DFT results

At the hybrid DFT (HSE06) level, a (100)-oriented surface of VW8 in I4/mmm (slab thickness = 14.1 Å) shows a N(E) within ~0.2 eV of EF of 0.528 states/eV per atom. At the hybrid DFT (HSE06) level, a (10-14)-oriented surface of BaZr(BO3)2 in R-3c (O termination above B, O, O and BaZr, from the bulk band edges) shows a surface electron affinity (EA) of 2.0 eV. According to r²SCAN with HSE06 band edges, a vacant Te site in Bi3(TeO6)(BO3) in P63 (under the most favorable growth conditions for the defect) has a formation energy ΔEf with the Fermi level at the center of the bandgap of 4.74 eV. According to r²SCAN+rVV10, BaGa2SiSe6 in P1 (at 600 K) has a heat-carrier mean free path (median) of 7.6 nm, a median speed of heat-carrying phonons of 1.9 km s⁻¹ and a τ_median of heat-conducting phonons of 3.8 ps. According to r²SCAN+rVV10, Ni9SnSi2 in P4/mmm has an adhesion energy per unit area on Cu(111) calculated with r2SCAN+rVV10 of 3.70 J m⁻², a r2SCAN+rVV10 interfacial energy with Cu(111) of 0.32 J m⁻² and an adhesion-to-cohesion ratio for contact with copper (111) at the r²SCAN-rVV10 level of 0.994. According to DFT (r2SCAN), Au5B3O12 in Pccm (no spin) has a density of 8.30 g/cm³, a cohesive energy per atom of 4.44 eV/atom and an electronic density of states at the Fermi level N(EF) of 0.21 per eV per atom. At the hybrid DFT (HSE06) level, KCmS4 in P4/nbm shows a calculated electronic band gap of 2.1 eV. At the DFT-PBEsol level, Sr2HfZrP4 in Imma shows a volume of 22 A^3/atom. At the DFT (r2SCAN) level, CsSbF4 in Pbam shows an E above hull of 0.0 meV/atom, a cohesive energy per atom of 3.87 eV/atom, a density of 4.59 g/cm³ and a formation enthalpy with spin-orbit coupling of -2.739 eV/atom. According to DFT-PBEsol, NiCu15 in P-6m2 (remark: without LO-TO splitting) has an ω_max(Γ) of 264 cm^-1. At the r²SCAN+rVV10 level, a (001)-oriented surface of ScOCl in Pmmn (Cl termination above Sc, from the bulk band edges) shows an E_vac − E_VBM of 8.7 eV. According to DFT (r2SCAN), Sc4Sb3P in Cmmm has a resistivity–mean free path product along the worst axis of 58.8 ×10⁻¹⁶ Ω m². According to DFT (r2SCAN), Ba2PdScO6 in Fm-3m has a Curie temperature of 166 K, a magnetic ordering temperature in the mean-field approximation of 204 K, a paramagnetic Curie temperature θp of 204 K and a magnon band width of 136 meV. According to DFT (r2SCAN), Tb3Pd3Ga8 in Immm (species: O2) has a −ΔE_rxn for O2 uptake of 10.38 eV per molecule and an O2 mass uptake (step 1) of 0.8 %. According to r²SCAN+rVV10, the Au (111) [Fm-3m]/VRh3 (110) [Pm-3m] interface has an ideal work of separation of 3.40 J m⁻², a closest atomic contact across the interface of 2.63 angstrom and a work function difference (Au minus VRh3) of 1.04 eV. At the r²SCAN shifted to the HSE06 gap level, Nd2(C2O4)(HPO3)2·4H2O in P-1 (remark: 4f levels left out) shows a lowest photon energy with direct absorption coefficient α_dir ≥ 1 μm⁻¹ of 6.07 eV, a calculated optical absorption onset relative to Eg of 0.45 eV, a lowest photon energy with direct absorption coefficient α_dir ≥ 10 μm⁻¹ of 6.50 eV, a 589 nm absorption coefficient due to k-conserving transitions of 0.00 per μm and an ideal solar cell efficiency for a 0.5 μm thick absorber with direct absorption only of 0.0 %. According to DFT (r2SCAN), TbRu2Si2 in I4/mmm has a formation energy from the elements of -1.0 eV/atom. At the r²SCAN with HSE06 band edges level, K on the Ba site in post-aragonite BaCO3 (under the most favorable growth conditions for the defect) (remark: further charges may be stable) shows a formation energy in the 0 charge state with the Fermi level at the valence band maximum of 0.75 eV and a formation energy in the -1 charge state with the Fermi level at the valence band maximum of 2.01 eV. According to DFT (r2SCAN), Pd6Cu2Sn in C2/m has a resistivity–mean free path product along the worst axis of 19.1 ×10⁻¹⁶ Ω m². According to DFT (r2SCAN), cubic Na3PS4 has an average Bader charge of Na of 0.87 e, an average Bader charge of P of 1.46 e and an average Bader charge of S of -1.02 e. According to B3LYP, NbRh3 in Pm-3m has a modulus of elasticity in shear (isotropic) of 147 GPa, an E_iso of 369 GPa, a Poisson's ratio of a randomly oriented polycrystal of 0.257, a C11 of 409 GPa, a C12 of 176 GPa and a C13 of 176 GPa. According to r²SCAN + SOC, Ni2In-type CaH2 in P63/mmc has a thermoelectric power of the undoped crystal parallel to the a axis at 600 K of 489 μV/K, a thermoelectric power of the undoped crystal parallel to the a axis at 900 K of 326 μV/K, a c-axis Seebeck coefficient αc (undoped, T = 600 K) of -794 μV/K and a c-axis Seebeck coefficient αc (undoped, T = 900 K) of -568 μV/K. At the hybrid DFT (HSE06) level, Al on Ga's site next to interstitial H in wurtzite GaN in P63mc shows a (+1/−1) level relative to the valence band maximum of 2.77 eV and a (+1/−1) level's depth below the conduction band minimum of 0.43 eV. At the r²SCAN+rVV10 level, amorphous 90HfO2·10BaO (remark: a learned potential made the glass) shows a harmonic specific heat at 100 K of 0.121 J g⁻¹ K⁻¹, a harmonic specific heat at 150 K of 0.174 J g⁻¹ K⁻¹, a harmonic specific heat at 200 K of 0.217 J g⁻¹ K⁻¹, a harmonic specific heat at 250 K of 0.248 J g⁻¹ K⁻¹, a harmonic specific heat at 300 K of 0.271 J g⁻¹ K⁻¹ and a harmonic specific heat at 400 K of 0.301 J g⁻¹ K⁻¹. According to DFT (r2SCAN), DyCo2Ge2 in I4/mmm (remark: metallic, and in good metals electrons carry most of the heat) has a K/G of 1.70, a P-wave velocity VP of 4.98 km s⁻¹, a shear wave velocity of 2.86 km s⁻¹, an average speed of sound of 3.18 km s⁻¹, a Debye temperature of 378 K and a minimum lattice contribution to the thermal conductivity of 0.95 W/(m·K). At the r²SCAN+rVV10 level, tetragonal K2TeBr6 shows a mn* parallel to the (001) plane of 0.70 m0 and a me* along c of 0.54 m0. According to r²SCAN + SOC, Sr2Pt3O8 in C2/m (remark: The undoped crystal's own electrons and holes change the coefficient by 10 μV/K or more up to 10¹⁸ per cm³ at 900 K, and the second set's often at heavier doping and lower temperature too. Those values hang on the gap, and on giving electrons and holes the same relaxation time. r2SCAN usually makes a gap too narrow. HSE06 gives these bands a gap of 2.90 eV) has an intrinsic S(900 K) along the σ_max axis of -513 μV/K, a 900 K undoped thermopower along the axis of second-highest σ of 50 μV/K and an intrinsic Seebeck coefficient along the least conductive principal axis at 900 K of -55 μV/K. According to rev-vdW-DF2, ZrNI in P4/nmm has a calculated smallest direct gap of 1.744 eV. At the r²SCAN and r²SCAN+rVV10 level, Sb2AsSe2 in C2/m shows a static dielectric constant κ of 52. Measurements on Mg3N2 (anti-bixbyite, Ia-3) find a band gap of 2.8 eV. According to DD-PBE0, Mg3N2 in R-3c has a calculated smallest direct gap of 2.394 eV. According to r²SCAN+rVV10, K4Ce3TiS8 in R-3m has an E above hull of 55 meV/atom, a cohesive energy per atom of 4.85 eV/atom and a density of 3.48 g/cm³. According to DFT (r2SCAN), ZrNi4Al3 in R-3m has a CIELAB lightness of 77, a CIE a* of -3, a CIELAB yellow-blue coordinate b* of 8 and a CIELAB chroma C* of 9.